DFT results

Calculations on Hf1 O2 (space group P-3m1, trigonal) with DFT (LDA) yield a cell volume of 40.15 Å³, a number of formula units Z of 1 and a volume per atom of 13.38 Å³. Calculations on antifluorite Li2S (space group Fm-3m) with MS2 yield a cell volume (12 atoms) of 182.6 Å³. With DFT-PBE, we obtain for Cl4 F2 Na3 Sc1 (space group I4/mmm, tetragonal) a cell volume (Z = 2) of 612.9 Å³. With DFT-HSE06, we obtain for Ba4 O10 Zr3 (space group I4/mmm, tetragonal) a cell volume of 530.4 Å³ and a number of formula units Z of 2. Calculations on Ba1 Cd2 Ge2 (space group I4/mmm, tetragonal) with DFT-r2SCAN yield a cell volume of 251.3 Å³ and a number of formula units Z of 2. Calculations on Re2 Ta1 Te8 W1 (space group Pm, monoclinic) with optB88-vdW yield a cell volume (12 atoms) of 329.0 Å³. Calculations on Nb1 O8 Ti3 (space group C222, orthorhombic) with SevenNet-0 (machine-learned potential) yield a cell volume of 293.2 Å³ and a number of atoms in the cell of 24. Calculations on ZrIrAl (space group P-62m) with SevenNet-l3i5 (machine-learned potential) yield a cell volume of 158.6 Å³ and a number of formula units Z of 3.